Simulation summary

Crystal; Symmetry; System; Method; Remark; Result; measured
F7SbSr; P-1; -; r²SCAN; -; "24 component of the elastic stiffness tensor in Voigt notation 2.9 GPa; 25 component of the elastic stiffness tensor in Voigt notation 1.4 GPa; 26 component of the elastic stiffness tensor in Voigt notation 4.0 GPa; 34 component of the elastic stiffness tensor in Voigt notation -1.2 GPa; 35 component of the elastic stiffness tensor in Voigt notation -7.0 GPa; 36 component of the elastic stiffness tensor in Voigt notation 1.3 GPa"; -
Dy3Ni6Al2; Im-3m; -; r²SCAN; metallic, and in good metals electrons carry most of the heat; "κ_el at 300 K from the Wiedemann–Franz relation 10 W/m-K; B/G 1.96; longitudinal speed of sound 4.65 km s⁻¹; transverse sound velocity 2.56 km s⁻¹; mean acoustic wave velocity 2.86 km s⁻¹; Debye temperature T_D 339 K; minimal lattice thermal conductivity (k_min) 0.87 W/m-K"; -
galena (lead sulphide); Fm-3m; -; r2SCAN+rVV10; -; "mean Bader charge on lead atoms 1.05 e; mean Bader charge on sulfur atoms -1.05 e"; -
rubidium tin chloride RbSn2Cl5; I4/mcm; -; r2SCAN+rVV10; -; "m_h (∥ ab) 1.7 m₀; c-axis hole mass m_h,c 2.2 m₀"; -
aluminum sulfide Al7S10; R32; n-type conduction; HSE06 with spin–orbit coupling; -; "600 K Seebeck coefficient when doped to 1e+18 carriers per cubic centimeter -643 μV K⁻¹; 600 K Seebeck coefficient when doped to 1e+19 carriers per cubic centimeter -445 μV K⁻¹; 600 K Seebeck coefficient when doped to 1e+20 carriers per cubic centimeter -248 μV K⁻¹; 600 K Seebeck coefficient when doped to 1e+21 carriers per cubic centimeter -64 μV K⁻¹"; -
AsSc3Te2; C2/m; -; r²SCAN; -; worst-axis resistivity scaling figure of merit ρ_0 × λ 31.2 ×10⁻¹⁶ Ω m²; -
gallium selenide Ga2Se5; P21212; bands: hse06, direction: fastest, kelvin: 300, field: 100, length: 50; ensemble Monte Carlo (on r2SCAN's valleys corrected by HSE06); -; electron drift mobility in the field direction from Monte Carlo simulation 63 cm² V⁻¹ s⁻¹; -
SSe2Y2; C2/m; -; r2SCAN+rVV10; -; "Y–S nearest-neighbor distance 2.61 Å; Y–Se nearest-neighbor distance 2.79 Å"; -
lithium tellurite (Li2TeO3); P-1; -; r2SCAN+rVV10; -; "effective mass of electrons in the layer plane 0.95 m₀; density of states effective mass for electrons 1.2 m₀; effective density of states in the conduction band at 300 K 3.3e+19 cm^-3; energy difference between the first and second conduction bands 0.51 eV; hole effective mass m_p* 4.8 m₀; in-plane m_h* 4.1 m₀"; -
hafnium nickel aluminum antimonide Hf2Ni2AlSb; I-42d; n-type conduction; r2SCAN with spin–orbit coupling; The undoped crystal's own electrons and holes change the coefficient by 10 μV/K or more up to 10¹⁸ per cm³ at 600 K and up to 10¹⁹ at 900 K, and the second set's often at heavier doping and lower temperature too. Those values hang on the gap, and on giving electrons and holes the same relaxation time. HSE06 gives these bands a gap of 0.59 eV; "300 K Seebeck coefficient when doped to 1e+18 carriers per cubic centimeter -534 μV K⁻¹; 300 K Seebeck coefficient when doped to 1e+19 carriers per cubic centimeter -341 μV K⁻¹; 300 K Seebeck coefficient when doped to 1e+20 carriers per cubic centimeter -172 μV K⁻¹; 300 K Seebeck coefficient when doped to 1e+21 carriers per cubic centimeter -46 μV K⁻¹"; -
intermetallic LiBaGaBi2; I-4m2; cell parameters taken from LiBaAlBi2; DFT-LDA; -; near-Fermi-level density of states (DOS, window half-width ≈ 0.2 eV) 0.110 states/eV per atom; -
cubic Laves phase LuCo2; Fd-3m; -; r²SCAN; -; "magnetic polarization J 0.58 T; spin polarisation at the Fermi level -69 %"; -
Al16Cu15LiS8Se24; P1; -; B3LYP; -; "calculated SOC-corrected band gap 2.69 eV; crystallographic density D_x 4.17 g/cm³; E_hull (compound itself excluded from the hull) 7 meV per atom"; -
D024 Pd3Ti; P63/mmc; 300 K; r²SCAN; -; "median MFP of heat-carrying phonons 12 nm; median v_g of heat-carrying phonons 2.4 km s⁻¹; τ_median of heat-conducting phonons 4.8 ps"; -
intermetallic PtNi; R-3m; (11-20) in-plane biaxial strain of -1%; DFT-LDA; -; calculated band gap 0.00 eV; unstrained Pt0.5Ni0.5 (alloy, disordered fcc, Fm-3m): band gap 0 eV (a metal, no gap)
strontium phosphide SrP2; P21/c; (11-1) facet, P termination above P and Sr; r²SCAN; -; "energy of occupied surface states above the valence band maximum 0.13 eV; unoccupied surface-state depth (E_c − E_ss) 0.60 eV; average surface stress (f_xx + f_yy)/2 (positive in tension) 0.5 N/m"; -